r²SCAN gives MoCu6 (P3, no. 143) a conventional cell volume of 934.0 Å³ and a number of atoms in the cell of 77.

r²SCAN predicts that Al2Ga3N3As2 (C2, no. 5) has a unit-cell volume of 298.4 Å³ and a number of atoms in the cell of 20.

PBEsol predicts that Cd3HgTe4 (Amm2) has a unit cell volume (16 atoms) of 549.0 Å³ and a volume per atom of 34.31 Å³.

PBEsol gives cubic BaVO3 a unit-cell volume (5 atoms) of 60.03 Å³.